CaHfTi2O7 (P-1), Al_Ti, 2i site, fractional coordinates 0.37, 0.13, 0.75, growth regime where this defect forms most readily; r²SCAN with HSE06 band edges; formation energy with Fermi level at valence band top (charge -1) 2.28 eV